First-principles data

compound & case & functional & remark & (-2/-3) level relative to the valence band maximum [eV] \\
\hline
2H-tungsten diselenide & Cl on the Se site paired with a W vacancy & DFT-r2SCAN & Cl_Se–v_W(-3) may not be converged; at or just beyond a band edge in HSE06 & 1.24 \\